Simulation summary

Q: What does hybrid DFT (HSE06) give for the (11-20) face of SnGe7Te8 (space group R3m) (SnGe3Te4 termination above Ge4Te4, from the bulk band edges)?
A: The surface electron affinity is 3.96 eV.

Task: estimate the DFT (r2SCAN) result for the (11-20) surface of Ca2Cu2AsSb (space group P-6m2) (6.4 Å film).
Answer: surface electron affinity 3.66 eV

Experimentally, PbSe (Fm-3m) has a surface electron affinity of 4.2 eV.
Q: What does hybrid DFT (HSE06) give for the (001) face of PbSe (space group Cmcm) (a half layer of PbSe termination above PbSe, from the bulk band edges)?
A: The surface electron affinity is 3.71 eV.

Q: What does DFT (r2SCAN) give for the (100) face of In2AlN3 (space group Cmc21) (In termination above N, from the bulk band edges)?
A: The surface electron affinity is 4.10 eV.